Simulation summary

I-42d CuInSe2(110) covered by Fm-3m AgBr(110) | r2SCAN+rVV10 | work of separation W_sep 0.715 J/m² | shortest distance across the interface 2.65 Å | interface dipole Δ 0.167 eV
glassy Ga0.23Te0.77 | r2SCAN+rVV10 (remark: a learned potential made the glass; this method failed its lab check; its conductivities tend to be low) | κAF(300 K) 0.121 W/(m K) | 300 K thermal diffusivity 0.105 mm²/s
glassy Ge0.34Te0.35Se0.31 | r2SCAN+rVV10 (remark: a learned potential made the glass; this method failed its lab check; its conductivities tend to be low) | Allen–Feldman thermal conductivity κAF at T = 100 K 0.127 W/(m K) | Allen–Feldman thermal conductivity κAF at T = 150 K 0.133 W/(m K) | Allen–Feldman thermal conductivity κAF at T = 200 K 0.136 W/(m K) | Allen–Feldman thermal conductivity κAF at T = 250 K 0.137 W/(m K) | Allen–Feldman thermal conductivity κAF at T = 400 K 0.139 W/(m K) | Allen–Feldman thermal conductivity κAF at T = 500 K 0.139 W/(m K)
Na5Gd4Si4O16F (I-4) | r2SCAN and HSE06 (remark: signs depend on the cell's orientation) | piezoelectric charge constant (d14) -1.3 pC/N | piezoelectric charge constant (d15) -0.2 pC/N | piezoelectric charge constant (d31) -2.5 pC/N | piezoelectric charge constant (d36) -5.1 pC/N
YInCl6 (C2) | PBEsol0 | median optical excitation energy 10.79 eV
CoYC2 (Cc) | r²SCAN | bulk modulus B 183 GPa
In2Ti3Ca (P4/mmm) | r²SCAN | density 5.36 g/cm^3 | atomisation energy per atom 3.74 eV/atom | DOS(EF) 0.757 per eV per atom
ordered CdSiAs1.5P0.5 (C2), (100) slab, half a layer of As termination above CdSi, from the bulk band edges | r²SCAN | valence band maximum below the vacuum level 5.4 eV
FeNaCs2F6 (Fm-3m) | r2SCAN+U (remark: without LO-TO splitting) | highest-frequency Γ mode without LO–TO splitting 486 1/cm
P-3m1 ZrSe2(0001) on Fm-3m CeO2(111) | r2SCAN+rVV10 with HSE06 band edges | VBO (ZrSe2 relative to CeO2) 0.826 eV | CBO (ZrSe2 relative to CeO2) -1.81 eV
MgAu8 (I4/mmm) | LAK (remark: doubtful: it includes the strain energy of another functional's geometry) | enthalpy of formation -0.1 eV/atom
RuNiBi2O6 (P21/c) | r2SCAN+U | net magnetic moment μ 0.0 μ_B/atom